Formula  Symmetry  Method  Remark  Result
LaHf2Ga2  I4/mmm  r2SCAN  -  unit cell volume (10 atoms) 233.0 Å³; volume per atom 23.30 Å³
Y2ScNiCu2Al3  Amm2  HSE12s  -  unit cell volume (Z = 2) 329.0 Å³
TiMoAl6  C2/m  PBEsol  -  unit cell volume 241.6 Å³; number of formula units Z 2; volume per atom 15.10 Å³
Bi₂Sb₄Se₉  No. 2  PET-OMat-S+D3(BJ) (machine-learned potential)  -  unit cell volume (Z = 1) 406.3 Å³
Rb₂CuMnS₄  No. 70  r2SCAN+rVV10  -  unit cell volume (Z = 8) 1628 Å³
As3P  P-1  r2SCAN+D3(BJ)  -  unit cell volume (8 atoms) 179.7 Å³; volume per atom 22.46 Å³
V₃B₄  No. 71  PBEsol  -  unit cell volume (Z = 2) 116.9 Å³
Na₅TlCo₂Hf₂V₆O₂₄  No. 5  r2SCAN  -  unit cell volume 1054 Å³; number of formula units Z 2
AgNa₃O₂  No. 166  LDA  -  unit cell volume (hexagonal axes, 18 atoms) 335.9 Å³
Ta6FeBi2  P-62m  r2SCAN+rVV10  -  unit cell volume 167.9 Å³; number of atoms in the cell 9
AlB₂P₃  No. 186  PBEsol  -  unit cell volume 170.4 Å³; number of formula units Z 2
Ag₂CuIn  No. 25  SCAN+rVV10  doubtful: it relaxed to a cell whose proportions differ from the given one's by over 8%  unit cell volume (4 atoms) 66.26 Å³
ZrZnGa₂  No. 123  r2SCAN  -  unit cell volume (4 atoms) 66.08 Å³
Ru₂AlGe  No. 123  r2SCAN  -  unit cell volume 53.40 Å³; number of formula units Z 1
Pt₃NiAl₄  No. 146  PET-OMat-S (machine-learned potential)  -  unit cell volume (hexagonal axes) 342.7 Å³; number of formula units Z 3
Ba₂Sr₂Sn₃Si  No. 44  PBEsol  -  unit cell volume 545.9 Å³; number of formula units Z 2